r2SCAN+rVV10 predicts that MgBeSn2As4 [I-4] has a unit cell volume of 392.8 Å³ and a number of formula units Z of 2.